Calculated properties

LaMg$_{3}$Pt (P2$_{1}$/m); r2SCAN; reflectivity at 450 nm 60 %; reflectivity at 550 nm 63 %; reflectivity at 633 nm 66 %; reflectivity at 650 nm 67 %
YAgGa$_{2}$ (Cmcm); r2SCAN; reflectivity at 450 nm 52 %; reflectivity at 550 nm 57 %; reflectivity at 633 nm 56 %; reflectivity at 650 nm 57 %